{"compound": "NaLi2Sr8Cu2Si4Cl5", "space_group": "P2/m, #10", "method": "r²SCAN+rVV10", "cell volume V [Å³]": 1127, "number of formula units Z": 2, "volume per atom [Å³]": 25.62}
{"compound": "Ta2MoCu6Al3", "space_group": "Cmmm, #65", "method": "DFT-HSE06", "cell volume V (24 atoms) [Å³]": 328.5}